Calculations on trigonal Pt$_{2}$Al$_{3}$ [P$\bar{3}$m1] (uniaxially strained by +1% along [11$\bar{2}$0]) with LAK yield an average DOS within approximately ±0.2 eV of the Fermi level of 0.164 states/eV per atom.